crystal & system & functional & outward relaxation of surface Rb atoms relative to the slab center [Å] \\
\hline
β-K2SO4-type Rb2ZnBr4 (001) surface & Rb termination above 2 Br & r2SCAN+rVV10 & -0.12 \\